GaNbO4 (P2/c) by SevenNet-0 (machine-learned potential) → elastic Debye temperature 503.2 K
tetragonal Au2CuIn (#139) by PET-OMAD-S (machine-learned potential) → elastic Debye temperature 116.3 K
tetragonal Ti2Pt2GaSb (#122) by DFT (PBEsol) → elastic Debye temperature 304.4 K
monoclinic Ti3Nb2Mo2 (#12) by DFT (PBEsol) → elastic Debye temperature 289.9 K